Pt2PdMn3 (P3m1), no spin | GGA-PBEsol (remark: doubtful) | energy relative to the ferromagnetic start 29.00 meV per Mn atom
MnPd8 (#139), magnetic moments reversed on every other (001) plane | HSE (remark: doubtful) | energy relative to the ferromagnetic start 210.4 meV per Mn atom